orthorhombic Bi₇La₃ (Cmmm, No. 65) | r2SCAN+rVV10 | states at Fermi level with spin-orbit coupling 0.62 per eV per atom
rhombohedral ThLuS₂ (R3̄m, No. 166) | r2SCAN | states at Fermi level with spin-orbit coupling 0.49 per eV per atom